DFT results

Ba2Pt6SnSb (space group C2/m)
functional: r²SCAN
states at the Fermi level per eV per atom of its element (Ba 5d): 0.21
states at the Fermi level per eV per atom of its element (Pt 5d): 0.29
states at the Fermi level per eV per atom of its element (Sn 5s): 0.024
states at the Fermi level per eV per atom of its element (Sn 5p): 0.39
states at the Fermi level per eV per atom of its element (Sb 5s): 0.050
states at the Fermi level per eV per atom of its element (Sb 5p): 0.49

monoclinic Li3Sc2(PO4)3
functional: r²SCAN
volume: 12.0 Å³/atom

monoclinic Fe2TiO4 (space group #15), temp. 300 K
functional: r²SCAN+U
frequency below which heat is carried in 100 nm grains (50%): 73 cm-1
frequency below which heat is carried in 100 nm grains (90%): 212 cm-1

L12 Pt3Ag, uniaxially strained by +0.8% along [001]
functional: GGA-PBEsol
remark: without LO-TO splitting
highest zone-center phonon frequency: 205 cm-1

film of P-3m1 PtSe2(0001) on R-3m Sb2Te3(0001)
functional: r²SCAN+rVV10
shortest distance across: 3.51 Å
interface dipole: 0.24 eV

Y2AgHg (space group Fm-3m)
functional: r²SCAN
wavelength (dip in reflectance): 420 nm
reflectance (dip in reflectance): 37 %

trigonal Ag4PtSe3 (space group #143)
functional: r²SCAN+rVV10
formation energy: -0.16 eV/atom

triclinic FeCuC (space group #2)
functional: r²SCAN
volume: 11.2 Å³/atom

cubic Rb2KInH6 (space group #225)
functional: r²SCAN + SOC
valence spin splitting: 0.00 meV
valence spin splitting coefficient α: 0.00 eV Å
conduction spin splitting: 0.00 meV
conduction spin splitting coefficient α: 0.00 eV Å

ZrBrCl, neutral vacancy on the zirconium sublattice (V_{Zr}) in a sheet, 36-atom supercell
functional: r²SCAN
electron affinity: 4.23 eV

monoclinic Zr4PdPt3 (space group #6)
functional: r²SCAN
mean Bader charge (Zr): 1.74 e
mean Bader charge (Pd): -1.40 e
mean Bader charge (Pt): -1.85 e

tetragonal ordered In0.5Ga0.5Sb0.5P0.5 (space group #129)
functional: HSE
volume: 22.8 Å³/atom